DFT results

r2SCAN+rVV10 gives monoclinic Hg2CdS3 (Cc) a volume of the conventional unit cell (24 atoms) of 609.8 Å³ and a volume per atom of 25.41 Å³.
DFT (r2SCAN) predicts that rhombohedral Li6Mg2SnS6 (R-3) has a volume of the conventional unit cell (hexagonal axes, 45 atoms) of 776.7 Å³.
DFT (PBEsol) gives hexagonal BaAl2Sn3 (P6/mmm) (remark: doubtful: it relaxed to a cell whose proportions differ from the given one's by over 8%) a volume of the conventional unit cell (Z = 1) of 164.1 Å³.
AM05 gives PdNiAs (P-62m) a volume of the conventional unit cell (9 atoms) of 121.6 Å³.
DFT (PBE) gives tetragonal HfSn3O8 (P-4m2) a volume of the conventional unit cell of 141.2 Å³ and a number of atoms in the cell of 12.
DFT (PBE) gives Hg3STe2 (I-4m2) a volume of the conventional unit cell (Z = 2) of 401.0 Å³.
DFT (PBEsol) gives monoclinic ZnCdIn4Se8 (C2) a volume of the conventional unit cell of 765.9 Å³, a number of atoms in the cell of 28 and a volume per atom of 27.36 Å³.
hybrid DFT (HSE06) predicts that Nb6W5Ni (Immm) has a volume of the conventional unit cell of 392.4 Å³ and a number of formula units Z of 2.
DFT (PBEsol) predicts that rhombohedral Al3NO3 (R-3m) has a volume of the conventional unit cell (hexagonal axes) of 384.2 Å³, a number of atoms in the cell of 42 and a volume per atom of 9.147 Å³.
PET-OMat-S (machine-learned potential) predicts that tetragonal Hf4MnFe3 (P4/mmm) has a volume of the conventional unit cell (Z = 1) of 123.5 Å³ and a volume per atom of 15.44 Å³.
DFT (r2SCAN) predicts that fcc Pt has a volume of the conventional unit cell of 61.33 Å³, a number of atoms in the cell of 4 and a volume per atom of 15.33 Å³.
DFT-LDA gives fluorite-type AuAl2 a volume of the conventional unit cell of 212.4 Å³ and a number of formula units Z of 4.
rMS-RPBEl gives hexagonal Ni2B (P63/mmc) a volume of the conventional unit cell of 54.53 Å³ and a number of atoms in the cell of 6.
DFT (r2SCAN) predicts that Hf3NbRu3Co (Amm2) has a volume of the conventional unit cell (16 atoms) of 260.9 Å³.
MS-B86bl predicts that Mn3PtN (P-4m2) has a volume of the conventional unit cell (5 atoms) of 60.74 Å³.
PET-OMAD-S (machine-learned potential) gives tetragonal C3Si (P-4m2) a volume of the conventional unit cell of 31.71 Å³ and a number of atoms in the cell of 4.
r2SCAN+rVV10 gives Y6Si2PTe3 (C2/m) a volume of the conventional unit cell of 641.0 Å³ and a number of atoms in the cell of 24.
DFT (r2SCAN) predicts that triclinic AgBPO2F5 (P1) has a volume of the conventional unit cell of 148.4 Å³, a number of atoms in the cell of 10 and a volume per atom of 14.84 Å³.
r2SCAN+rVV10 predicts that cubic La3SnB (Pm-3m) has a volume of the conventional unit cell (Z = 1) of 148.9 Å³ and a volume per atom of 29.78 Å³.
PBE+D3 predicts that CoGa3 (P42/mnm) has a volume of the conventional unit cell of 245.1 Å³, a number of formula units Z of 4 and a volume per atom of 15.32 Å³.
DFT (r2SCAN) gives cubic Ta3Ru8Al3Sn2 (Pm-3m) a volume of the conventional unit cell of 238.7 Å³ and a number of formula units Z of 1.
mBEEF predicts that tetragonal AlLa3Y2 (P4/mmm) has a volume of the conventional unit cell of 196.3 Å³ and a number of formula units Z of 1.
DFT (PBEsol) predicts that orthorhombic HfZr3Se8 (Cmmm) has a volume of the conventional unit cell of 540.9 Å³ and a number of formula units Z of 2.
MACE-MPA-0+D3(BJ) (machine-learned potential) gives monoclinic GeO2 (Cc) a volume of the conventional unit cell (24 atoms) of 393.9 Å³.